## Au in Ta at 650 K
r²SCAN results
segregation free energy at grain boundaries (ΔF_seg): -0.490 eV
E_seg at the most stable site: -0.345 eV
volume misfit of the solute atom: -2.114 Å^3